r2SCAN+rVV10 predicts that GdBiI6 [C2] has a magnetic moment per formula unit of 7.00 μB.